Computed values

Within DFT-r2SCAN, La2Pd4CuAs3 (P-4m2) is found to have a cell volume (10 atoms) of 191.6 Å³.